{"formula": "triclinic V2Si4O11", "sg": "No. 1", "xc": "r²SCAN+U", "mass per unit volume [g/cm³]": 2.93, "energy above the convex hull of competing phases [meV/atom]": 22}
{"formula": "orthorhombic CaAg3F6", "sg": "No. 65", "xc": "r2SCAN meta-GGA", "remark": "elastically unstable", "mass per unit volume [g/cm³]": 5.03}
{"formula": "amorphous Fe66Nb20B14", "xc": "r2SCAN meta-GGA", "remark": "a learned potential made the glass", "mass density ρm [g/cm³]": 7.744, "mean coordination number (MCN)": 12.255, "mean bond length [Å]": 2.593, "energy of formation [eV per atom]": 0.061}
{"formula": "KNa3Ag2SbBi", "sg": "Pm", "xc": "DFT (PBEsol)", "mass per unit volume [g/cm³]": 4.810, "mean nearest-neighbor separation [Å]": 3.009, "unit cell dimension a [Å]": 6.067, "length of lattice vector b [Å]": 5.823, "unit cell dimension c [Å]": 6.524, "interaxial angle β in the conventional cell [deg]": 101.3}
{"formula": "LiLuF4", "sg": "I41/a", "xc": "r2SCAN meta-GGA", "mass per unit volume [g/cm³]": 6.24, "energy above the convex hull of competing phases [meV/atom]": -23, "cohesive energy (E_coh) [eV per atom]": 5.58, "expt.": "density = 6.186 g/cm³ (scheelite, 300 K)"}
{"formula": "tetragonal PuRu2Si2", "sg": "No. 139", "xc": "r2SCAN meta-GGA", "mass per unit volume [g/cm³]": 9.89}
{"formula": "NiTeO4", "sg": "P-421m", "xc": "r²SCAN+U", "mass per unit volume [g/cm³]": 6.33}
{"formula": "tetragonal Ca2CdN2", "sg": "No. 139", "xc": "r2SCAN meta-GGA", "mass per unit volume [g/cm³]": 4.25, "energy above the convex hull of competing phases [meV/atom]": 11}